formula	space group	functional	result
Sc4NiZn	F-43m	r²SCAN	mean Bader basin volume V_Bader of Sc 14.5 Å³; mean Bader basin volume V_Bader of Ni 29.2 Å³; mean Bader basin volume V_Bader of Zn 27.1 Å³
C7H12N4O5	P2_1	r2SCAN+rVV10	mean Bader basin volume V_Bader of C 6.4 Å³; mean Bader basin volume V_Bader of H 4.7 Å³; mean Bader basin volume V_Bader of O 15.3 Å³; mean Bader basin volume V_Bader of N 13.5 Å³
Rb4La3YS8	R-3m	r2SCAN+rVV10	mean Bader basin volume V_Bader of Rb 28.2 Å³; mean Bader basin volume V_Bader of La 21.4 Å³; mean Bader basin volume V_Bader of Y 15.1 Å³; mean Bader basin volume V_Bader of S 35.0 Å³
C6H12CaMnO12	C2/c	r2SCAN+U+rVV10	mean Bader basin volume V_Bader of Ca 11.5 Å³; mean Bader basin volume V_Bader of Mn 10.1 Å³; mean Bader basin volume V_Bader of H 3.0 Å³; mean Bader basin volume V_Bader of C 6.3 Å³; mean Bader basin volume V_Bader of O 16.3 Å³
SrCo2Ge2	I4/mmm	r²SCAN	mean Bader basin volume V_Bader of Sr 17.8 Å³; mean Bader basin volume V_Bader of Co 14.6 Å³; mean Bader basin volume V_Bader of Ge 21.3 Å³
Co2Ga	I4/mmm	r²SCAN	mean Bader basin volume V_Bader of Co 11.6 Å³; mean Bader basin volume V_Bader of Ga 12.1 Å³
In2O(AsO4)	P-1	r²SCAN	mean Bader basin volume V_Bader of In 14.6 Å³; mean Bader basin volume V_Bader of As 7.6 Å³; mean Bader basin volume V_Bader of O 13.9 Å³
MgAuAl	P-62m	r²SCAN	mean Bader basin volume V_Bader of Mg 6.3 Å³; mean Bader basin volume V_Bader of Au 37.9 Å³; mean Bader basin volume V_Bader of Al 9.8 Å³